Calculations on Ti2SiC (space group P63/mmc) with r²SCAN, harmonic, at constant volume yield a r2SCAN harmonic phonon heat capacity at 298 K of 76.8 J/(mol K).